Computed values

We ran r²SCAN+rVV10 on PuHgRbS3 (Cmcm, #63) and found that its Rb-site V_zz is 1.56 ×10²¹ V/m², its magnitude of C_Q(Rb) is 5.03 MHz and its highest NQR transition frequency for Rb is 2.52 MHz.

When Fe2EuSi2 (I4/mmm, #139) is calculated with DFT (r2SCAN), the Si-site V_zz is 2.47 ×10²¹ V/m² and the Si-site field-gradient asymmetry parameter is 0.04.

We ran DFT (r2SCAN) on RuMgB4 (Pbam, #55) and found that its Mg-site V_zz is -0.48 ×10²¹ V/m², its Mg-site field-gradient asymmetry parameter is 0.71, its magnitude of C_Q(Mg) is 2.31 MHz, its highest NQR transition frequency for Mg is 0.641 MHz, its Ru-site V_zz is -1.20 ×10²¹ V/m² and its Ru-site field-gradient asymmetry parameter is 0.54.

When Zn4VZr (F-43m, #216) is calculated with DFT (r2SCAN), the Zr-site V_zz is 0.00 ×10²¹ V/m², the V-site V_zz is 0.00 ×10²¹ V/m², the Zn-site V_zz is 0.93 ×10²¹ V/m², the Zn-site field-gradient asymmetry parameter is 0.00, the magnitude of C_Q(Zn) is 2.75 MHz and the highest NQR transition frequency for Zn is 0.824 MHz.

We ran DFT (r2SCAN) on ZrFe4Ag (F-43m) and found that its Zr-site V_zz is 0.00 ×10²¹ V/m², its Fe-site V_zz is -6.88 ×10²¹ V/m², its Fe-site field-gradient asymmetry parameter is 0.00 and its Ag-site V_zz is 0.00 ×10²¹ V/m².

We ran DFT (r2SCAN) on ZrP5 (P21/m) and found that its Zr-site V_zz is 5.48 ×10²¹ V/m², its Zr-site field-gradient asymmetry parameter is 0.31, its magnitude of C_Q(Zr) is 23.3 MHz and its highest NQR transition frequency for Zr is 6.86 MHz.

When Cr2K3RbO8 (P-3m1, #164) is calculated with DFT (r2SCAN), the Rb-site V_zz is -11.0 ×10²¹ V/m², the Rb-site field-gradient asymmetry parameter is 0.00, the magnitude of C_Q(Rb) is 35.5 MHz, the highest NQR transition frequency for Rb is 17.7 MHz, the Cr-site V_zz is -0.72 ×10²¹ V/m² and the Cr-site field-gradient asymmetry parameter is 0.00.

When KGe2Te4 (Cm, #8) is calculated with r²SCAN+rVV10, the K-site V_zz is -1.76 ×10²¹ V/m², the K-site field-gradient asymmetry parameter is 0.69, the magnitude of C_Q(K) is 2.56 MHz and the highest NQR transition frequency for K is 1.38 MHz.

We ran DFT (r2SCAN) on Re3CsO6F10 (P-1, #2) and found that its Cs-site V_zz is -2.49 ×10²¹ V/m², its Cs-site field-gradient asymmetry parameter is 0.50, its magnitude of C_Q(Cs) is 0.207 MHz and its highest NQR transition frequency for Cs is 0.043 MHz.

When SrAu6In2Al2 (C2/m) is calculated with DFT (r2SCAN), the Sr-site V_zz is 3.26 ×10²¹ V/m², the Sr-site field-gradient asymmetry parameter is 0.17, the magnitude of C_Q(Sr) is 24.0 MHz, the highest NQR transition frequency for Sr is 4.00 MHz, the In-site V_zz is 8.26 ×10²¹ V/m² and the In-site field-gradient asymmetry parameter is 0.06.

When Ir8La3Ca (R3m, #160) is calculated with DFT (r2SCAN), the Ca-site V_zz is -0.07 ×10²¹ V/m², the Ca-site field-gradient asymmetry parameter is 0.00, the magnitude of C_Q(Ca) is 0.071 MHz and the highest NQR transition frequency for Ca is 0.015 MHz.

When Al5Ni2V (I4/mmm, #139) is calculated with DFT (r2SCAN), the V-site V_zz is -1.36 ×10²¹ V/m², the V-site field-gradient asymmetry parameter is 0.00, the magnitude of C_Q(V) is 1.72 MHz, the highest NQR transition frequency for V is 0.368 MHz, the Ni-site V_zz is 1.79 ×10²¹ V/m² and the Ni-site field-gradient asymmetry parameter is 0.00.

We ran r²SCAN+U on PuLaNa2O6 (P21/c, #14) and found that its Na-site V_zz is -0.79 ×10²¹ V/m², its Na-site field-gradient asymmetry parameter is 0.34, its magnitude of C_Q(Na) is 1.99 MHz, its highest NQR transition frequency for Na is 1.01 MHz, its La-site V_zz is -8.90 ×10²¹ V/m² and its La-site field-gradient asymmetry parameter is 0.87.

We ran r²SCAN+U on NaFePO4F (Pbcn, #60) and found that its P-site V_zz is -3.81 ×10²¹ V/m² and its P-site field-gradient asymmetry parameter is 0.31.

When VBa2N3 (Cmcm, #63) is calculated with DFT (r2SCAN), the Ba-site V_zz is 9.79 ×10²¹ V/m², the Ba-site field-gradient asymmetry parameter is 0.34, the magnitude of C_Q(Ba) is 55.8 MHz, the highest NQR transition frequency for Ba is 28.5 MHz, the V-site V_zz is -5.02 ×10²¹ V/m² and the V-site field-gradient asymmetry parameter is 0.30.

We ran r²SCAN+rVV10 on ReAg3Cl7 (Cm, #8) and found that its Re-site V_zz is -8.69 ×10²¹ V/m², its Re-site field-gradient asymmetry parameter is 0.22, its magnitude of C_Q(Re) is 408 MHz and its highest NQR transition frequency for Re is 121 MHz.

When MoAgSr2O6 (P21/c, #14) is calculated with DFT (r2SCAN), the Ag-site V_zz is 10.4 ×10²¹ V/m², the Ag-site field-gradient asymmetry parameter is 0.06, the Sr-site V_zz is -4.66 ×10²¹ V/m², the Sr-site field-gradient asymmetry parameter is 0.42, the magnitude of C_Q(Sr) is 34.4 MHz and the highest NQR transition frequency for Sr is 5.65 MHz.

We ran DFT (r2SCAN) on Al3CuMg3Si2 (P-62m, #189) and found that its Si-site V_zz is -1.15 ×10²¹ V/m² and its Si-site field-gradient asymmetry parameter is 0.00.

When Al2ZrGe2 (Cmcm, #63) is calculated with DFT (r2SCAN), the Zr-site V_zz is -0.21 ×10²¹ V/m², the Zr-site field-gradient asymmetry parameter is 0.05, the magnitude of C_Q(Zr) is 0.907 MHz and the highest NQR transition frequency for Zr is 0.272 MHz.

When ScAgBaS3 (P21/m, #11) is calculated with DFT (r2SCAN), the Sc-site V_zz is -1.81 ×10²¹ V/m², the Sc-site field-gradient asymmetry parameter is 0.85, the magnitude of C_Q(Sc) is 9.62 MHz and the highest NQR transition frequency for Sc is 1.90 MHz.

When NbTi2Sr3O9 (P-3m1, #164) is calculated with r²SCAN+U, the Ti-site V_zz is 0.08 ×10²¹ V/m², the Ti-site field-gradient asymmetry parameter is 0.00, the magnitude of C_Q(Ti) is 0.472 MHz, the highest NQR transition frequency for Ti is 0.101 MHz, the Nb-site V_zz is -0.32 ×10²¹ V/m² and the Nb-site field-gradient asymmetry parameter is 0.00.

When Zr2O (Pnnm) is calculated with DFT (r2SCAN), the Zr-site V_zz is 2.62 ×10²¹ V/m², the Zr-site field-gradient asymmetry parameter is 0.56, the magnitude of C_Q(Zr) is 11.2 MHz, the highest NQR transition frequency for Zr is 3.17 MHz, the O-site V_zz is 1.16 ×10²¹ V/m² and the O-site field-gradient asymmetry parameter is 0.91.

We ran DFT (r2SCAN) on AlBiO3 (C2/c, #15) and found that its Bi-site V_zz is -27.6 ×10²¹ V/m², its Bi-site field-gradient asymmetry parameter is 0.15, its magnitude of C_Q(Bi) is 282 MHz and its highest NQR transition frequency for Bi is 46.9 MHz.

We ran r²SCAN+rVV10 on AgLaBaTeS2 (Cmcm, #63) and found that its La-site V_zz is 7.11 ×10²¹ V/m², its La-site field-gradient asymmetry parameter is 0.99, its magnitude of C_Q(La) is 35.4 MHz, its highest NQR transition frequency for La is 6.80 MHz, its Te-site V_zz is -13.1 ×10²¹ V/m² and its Te-site field-gradient asymmetry parameter is 0.17.